Calculated properties

* LiH₃Se₂O₆ (space group #7), conduction electrons: HSE06 with spin–orbit coupling largest ratio of power factor to scattering time at room temperature 6.8 ×10¹⁰ W/(m K² s), largest ratio of power factor to scattering time at 600 K 16 ×10¹⁰ W/(m K² s), largest ratio of power factor to scattering time at 900 K 21 ×10¹⁰ W/(m K² s)
* Pd₇Y (space group #225), point defect Ta_Y, 1 of 4 replaced: DFT-r2SCAN unit cell dimension a 7.962 Å, average of the 12 shortest interatomic distances from the doping site 2.729 Å, change in average atomic volume -1.250 %
* CuGaOS (space group P21/c), (001) surface, 8.8 Å film: HSEsol surface electron affinity χ 3.55 eV
* rhombohedral CaSnF₆(011̄2)/monoclinic HZO(102) [ferroelectric hafnia (210)] heterostructure: r2SCAN+rVV10 with HSE06 band edges valence band offset of the film with respect to the substrate -3.37 eV, conduction band offset of the film with respect to the substrate -1.12 eV
* CuYBaS₃ (space group #63): DFT-r2SCAN temperature derivative of the valence band maximum energy at room temperature without thermal expansion 0.17 meV/K, fixed-lattice zero-point renormalisation of the valence band edge 64 meV, VB edge energy shift ΔE_v at room temperature excluding lattice expansion 94 meV
* CdCu₂SiSe₄ (space group #31), [010] axis strained uniaxially by +1%: DFT-HSE06 calculated smallest direct gap 1.586 eV, strain energy per atom 0.454 meV/atom, stress along the uniaxial loading direction (positive for tension) 0.644 GPa
* Ru₂Y₂O₇(100) (space group #227), terminated by a half-occupied layer of Y₂Ru₂ over O, from the bulk band edges: DFT-HSE06 E_vac − E_VBM 4.43 eV
* ZrIn₂F₆ (space group #164): r2SCAN shifted to the HSE06 gap RI at 589 nm (polarization ⊥ c) 2.29, index of refraction for c-polarized light (589 nm) 1.69
* C₆H₂₂N₄OS₃Sn (space group #2): r2SCAN+rVV10 elastic tensor component C24 1.5 GPa, elastic tensor component C25 -0.1 GPa, elastic tensor component C26 1.3 GPa, elastic tensor component C34 -1.7 GPa, elastic tensor component C35 -0.6 GPa, elastic tensor component C36 0.1 GPa
* NaGdW2O8 (space group I-4): DFT-r2SCAN K/G 2.33, speed of sound (longitudinal) 4.24 km s⁻¹, shear sound velocity 2.21 km s⁻¹, average speed of sound 2.48 km s⁻¹, Debye temperature 314 K, glass limit of κ_lat 0.88 W/m-K
* Ti3Co2Si4 (space group C2/m): DFT-r2SCAN Drude plasma frequency 1.64 eV, Fermi velocity v_F (rms) 1.94 ×10⁵ m/s, ρ_0 × λ 38.1 ×10⁻¹⁶ Ω m², ω_p,min 1.45 eV, maximum plasma frequency 1.81 eV, figure of merit ρλ along the optimal transport axis 34.1 ×10⁻¹⁶ Ω m²
* AgCaF₄ (space group #140): DFT-r2SCAN distance to the convex hull 0.0 meV/atom, cohesive energy 4.21 eV/atom, volumetric mass density 4.54 g/cc
* WTa₁₀ (space group #12): DFT-r2SCAN (remark: metallic, and in good metals electrons carry most of the heat) K/G 3.04, speed of sound (longitudinal) 4.24 km s⁻¹, shear sound velocity 2.03 km s⁻¹, average speed of sound 2.28 km s⁻¹, Debye temperature 260 K, glass limit of κ_lat 0.68 W/m-K
* Ni₂Te₃O₈ (space group #15): r2SCAN+U largest atomic magnetic moment 1.70 μ_B, μ_0M_s 0.00 T, ferromagnetic stabilization energy relative to the lowest competing magnetic order -8 meV per magnetic atom
* CuNi₂Co₇ (space group #156), [0001] axis strained uniaxially by -2.4%: DFT-r2SCAN atomic volume 10.6 A^3/atom
* Cd2SiO4 (space group Pnma): DFT-HSE06 calculated band gap 3.45 eV